Computed values

Task: estimate the r2SCAN+rVV10 result for Cs2AgBi (space group Cmcm).
Answer: field gradient Vzz (Cs) -4.42 ×10²¹ V/m², field gradient's asymmetry (Cs) 0.24, quadrupole coupling size (Cs) 0.367 MHz, highest NQR line (Cs) 0.078 MHz, field gradient Vzz (Ag) -18.8 ×10²¹ V/m² and field gradient's asymmetry (Ag) 0.04

Q: What does TM give for NbCr3 (space group Immm)?
A: The density of states within about 0.2 eV of the Fermi level is 0.612 states/eV per atom and the mean Fermi velocity is 5.021 10⁵ m/s.

Q: What does DFT (r2SCAN) give for trigonal Dy2O2S (space group P-3m1, No. 164)?
A: The bulk over shear modulus is 1.82, the longitudinal sound speed is 5.38 km/s, the transverse sound speed is 3.03 km/s, the mean sound speed is 3.37 km/s, the Debye temperature is 396 K and the minimum lattice thermal conductivity is 0.99 W/(m K).

Q: What does r2SCAN shifted to the HSE06 gap give for Ag2GeSiS4 (space group Pmn21)?
A: The refractive index at long wavelengths is 2.62, the electronic permittivity is 6.87, the refractive index at 589 nm is 2.85, the birefringence at long wavelengths is 0.398, the birefringence at 589 nm is 0.606 and the onset of direct absorption at 1 per μm is 2.97 eV.

Q: What does sX-LDA give for tetragonal ordered AlSb0.5As0.5 (space group P-42_1m, No. 113) ((2+2) SL)?
A: The onset of strong absorption (10 per μm) is 2.632 eV, the reflectance at 589 nm is 31.68 %, the refractive index at 589 nm is 3.574, the extinction coefficient at 589 nm is 0.065, the refractive index at 193 nm is 1.212 and the extinction coefficient at 193 nm is 2.401.

Q: What does r2SCAN+U give for triclinic Dy2CoS2O14Te2 (space group P-1, No. 2) (remark: 4f levels left out)?
A: The energy above hull is 0.0 meV/atom, the density is 5.40 g/cm³, the net moment without 4f moments is 3 μB per formula unit and the formation energy with spin-orbit coupling is -2.145 eV/atom.

Q: What does DFT (r2SCAN) give for rhombohedral Ru4Cr9 (space group R-3m, No. 166)?
A: The mean Bader basin volume (Cr) is 10.5 Å³ and the mean Bader basin volume (Ru) is 16.5 Å³.

Task: estimate the rMS-RPBEl result for Ir4Mn (space group C2/m) (at 4 GPa).
Answer: magnetic moment 0.00 μB/atom

Q: What does G0W0+BSE give for tetragonal CrAgLiO4 (space group I-4, No. 82) (+3.6% strain applied along the [001] axis)?
A: The binding energy of the lowest direct exciton is 1.505 eV, the energy of the lowest bright exciton is 3.314 eV, the onset of strong absorption (10 per μm) is 3.438 eV, the reflectance at 589 nm is 10.03 % and the refractive index at 589 nm is 1.927.

Task: estimate the DFT (PBEsol) result for FeCo4Pt6Mn (space group Pmm2).
Answer: volume 13.2 Å³/atom

Task: estimate the hybrid DFT (HSE06) result for a substitutional B impurity at the Ga site (B(Ga)) in amorphous InGaZnO4 (site-averaged) (remark: this method missed its lab check; a learned potential made the glass; only 3 of 6 sites gave a value).
Answer: vertical level above valence band (charge +1 to 0) 2.07 eV and vertical level below conduction band (charge +1 to 0) 0.62 eV

Task: estimate the r2SCAN+rVV10 result for triclinic CuC3N3H4Cl (space group P-1, No. 2).
Answer: elastic constant (C11) 94.1 GPa, elastic constant (C12) 22.4 GPa, elastic constant (C13) 38.7 GPa, elastic constant (C22) 40.8 GPa, elastic constant (C23) 14.9 GPa and elastic constant (C33) 23.4 GPa